{"formula": "Ti4C2SbP", "sg": "P-6m2", "xc": "r²SCAN", "bulk modulus B [GPa]": 166}
{"formula": "RbAsSeO6", "sg": "P312", "xc": "r2SCAN + spin-orbit coupling", "VB spin splitting [meV]": 2, "spin splitting of the conduction band [meV]": 0.00}
{"formula": "Ca2In3Bi3", "sg": "No. 47", "xc": "r2SCAN+rVV10", "perceptual lightness L*": 89, "color coordinate a*": 0.00, "CIELAB b*": 3, "CIELAB chroma C*": 3}
{"formula": "Ra(BF4)Cl", "sg": "No. 31", "xc": "r2SCAN shifted to the HSE06 gap", "n∞": 1.55, "high-frequency relative permittivity": 2.40, "real refractive index (589 nm)": 1.56, "long-wavelength Δn": 0.009, "birefringence at 589 nm": 0.010, "Abbe no.": 69}
{"formula": "PtS2 monolayer contacted by Mg(0001)", "xc": "r2SCAN+rVV10 with HSE06 band edges", "remark": "the sheet didn't stay whole; this method failed a lab check: a barrier's change between two contacts, against spectra", "n-SBH [eV]": 1.263, "p-SBH [eV]": 1.387}
{"formula": "Hf2N2Se", "sg": "No. 71", "xc": "r²SCAN", "modulus of rigidity [GPa]": 66.1, "elastic modulus [GPa]": 170, "ν": 0.29, "density [g/cm3]": 8.82, "bulk modulus (K) [GPa]": 133, "universal elastic anisotropy index": 1.8}
{"formula": "RbMgTlF4", "sg": "No. 107", "case": "at the lattice parameters of KMgTlF4", "xc": "mBEEF", "calculated minimum direct band gap [eV]": 4.752}
{"formula": "BaCu2CoSe4", "sg": "No. 40", "xc": "r²SCAN", "remark": "metallic, and in good metals electrons carry most of the heat", "B/G": 3.05, "longitudinal acoustic velocity [km/s]": 3.53, "transverse elastic wave velocity vt [km/s]": 1.68, "Debye-averaged speed of sound [km/s]": 1.89, "characteristic Debye temperature Θ [K]": 194, "κph,min [W/(m K)]": 0.45}
{"formula": "Sr2PtH6(1 1 0)", "sg": "No. 64", "case": "slab thickness = 10.2 Å", "xc": "vdW-DF-cx", "surface electron affinity χ [eV]": 1.8}
{"formula": "LaPS4", "sg": "I41/acd", "case": "Zr on La's site, site 8a at 0 0.25 0.38", "xc": "r2SCAN+rVV10 with HSE06 band edges", "number of unpaired electrons per defect of charge +1": 0.00, "number of unpaired electrons per defect of charge 0": 1, "number of unpaired electrons per defect of charge -1": 0.00, "number of unpaired electrons per defect of charge -3": 0.00}
{"formula": "Rb2Hg2CdSe4", "sg": "C2/m", "xc": "r2SCAN+rVV10", "E above hull [meV/atom]": 44, "E_coh [eV atom⁻¹]": 2.47, "density [g/cm3]": 6.32, "formation energy with SOC [eV atom⁻¹]": -0.776}
{"formula": "CuZn2AlSe4", "sg": "No. 121", "case": "calculated at 300 K", "xc": "r²SCAN", "phonon frequency below which 50% of the heat is carried for a grain size of 100 nm [cm⁻¹]": 51, "phonon frequency below which 90% of the heat is carried for a grain size of 100 nm [cm⁻¹]": 110}
{"formula": "CrMnRuSn", "sg": "No. 216", "xc": "r²SCAN", "perceptual lightness L*": 73, "color coordinate a*": 2, "CIELAB b*": 4, "CIELAB chroma C*": 4}
{"formula": "Cs2RbPa2O7", "sg": "No. 139", "xc": "r²SCAN", "Pa 6d partial density of states at the Fermi level per eV per Pa atom": 0.028, "Pa 5f partial density of states at the Fermi level per eV per Pa atom": 0.32, "O 2p partial density of states at the Fermi level per eV per O atom": 0.62}
{"formula": "Ba2YGaTe5", "sg": "No. 36", "case": "conduction-band electrons", "xc": "HSE06 + spin-orbit coupling", "maximum power factor per unit relaxation time (PF/τ) at 300 K [×10¹⁰ W/(m K² s)]": 4.0, "maximum power factor per unit relaxation time (PF/τ) at 600 K [×10¹⁰ W/(m K² s)]": 10, "maximum power factor per unit relaxation time (PF/τ) at 900 K [×10¹⁰ W/(m K² s)]": 17}
{"formula": "Pd5Cu2Zn2", "sg": "No. 8", "xc": "r²SCAN", "enthalpy of formation [eV atom⁻¹]": -0.3}
{"formula": "In3AlTe4", "sg": "Pmn21", "xc": "r2SCAN+rVV10", "D(EF) [per eV per atom]": 0.25}
{"formula": "Pd5CuZn2", "sg": "No. 55", "xc": "r²SCAN", "magnitude of the Zn quadrupole coupling constant [MHz]": 3.34, "position of the highest-frequency peak in the zinc NQR spectrum [MHz]": 1.00}
{"formula": "Rh3PdIn4", "sg": "R-3m", "xc": "r²SCAN", "average QTAIM atomic volume of Rh [Å3]": 18.3, "average QTAIM atomic volume of Pd [Å3]": 17.7, "average QTAIM atomic volume of In [Å3]": 15.3}
{"formula": "LiAgSe", "sg": "No. 67", "xc": "HSE06", "density [g/cm3]": 4.841, "mean nearest-neighbour (NN) spacing [angstrom]": 2.531, "lattice parameter a [angstrom]": 6.228, "lattice parameter b [angstrom]": 6.792, "unit cell dimension c [angstrom]": 6.284, "mean distance d_avg of the 6 nearest atoms from the Se site [angstrom]": 2.561}
{"formula": "CrNi14Al", "sg": "No. 123", "xc": "r²SCAN", "D(EF) [per eV per atom]": 0.95}
{"formula": "amorphous Ni57.5Nb42.5", "xc": "r²SCAN", "remark": "a learned potential made the glass", "density [g/cm3]": 8.85}
{"formula": "stannite CuZn2InS4", "xc": "r2SCAN+rVV10", "average volume per atom [Å³ per atom]": 20}
{"formula": "Ga3N2As", "sg": "No. 155", "xc": "rVV10", "calculated minimum direct band gap [eV]": 1.329}
{"formula": "AgCrTeF2", "sg": "No. 10", "case": "S-on-F substitution, substituted fraction x = 1/12", "xc": "PBEsol+DMFT", "largest persistent d-electron local moment in the paramagnet [μB]": 3.544, "maximum equal-time d-shell moment [μB]": 3.635}
{"formula": "CuCr5Se8", "sg": "No. 216", "case": "calculated at 600 K", "xc": "r²SCAN", "median phonon mean free path for heat conduction [nm]": 24, "median group velocity of heat-carrying phonons [km/s]": 2.2, "median lifetime of the phonons responsible for heat conduction [ps]": 10}
{"formula": "hexagonal La2O3", "case": "Co-on-La substitution", "xc": "r2SCAN with HSE06 band edges", "E_CBM - E(4+/3+) [eV]": 5.16, "E(1+/0) - E_VBM [eV]": 1.56, "E_CBM - E(1+/0) [eV]": 3.73, "E(0/1-) - E_VBM [eV]": 2.43, "E_CBM - E(0/1-) [eV]": 2.86}
{"formula": "perovskite MnVO3", "xc": "HSE06", "magnetic moment [μB/atom]": 0.0}
{"formula": "Be4CoAl", "sg": "F-43m", "xc": "PBEsol", "bulk modulus B [GPa]": 159}
{"formula": "Ti3BO", "sg": "Pmn21", "case": "(021) surface", "xc": "r²SCAN", "γ_surf [J m⁻²]": 2.4}
{"formula": "HgAlSeBr", "sg": "No. 156", "xc": "r2SCAN+rVV10", "average Hg Bader charge [e]": 0.01, "average Al Bader charge [e]": 2.25, "average Se Bader charge [e]": -1.49, "average Br Bader charge [e]": -0.78}
{"formula": "BaMo4O8(PO4)2", "sg": "No. 121", "case": "K-on-Ba substitution", "xc": "r2SCAN with HSE06 band edges", "remark": "further charges may be stable", "ZPL energy for electron capture by the 0 charge state [eV]": 1.73, "Franck–Condon shift for electron capture at charge 0 [eV]": 0.94, "⟨ħω⟩ (e⁻ capture, initial q = 0) [meV]": 75, "lower bound to the Huang-Rhys S factor for electron capture at a centre in charge state 0": 12.5, "classical barrier for nonradiative electron capture in the 0 charge state [eV]": 0.17, "PL band maximum ħω_max for radiative capture of a CBM electron in charge state 0 [eV]": 0.79}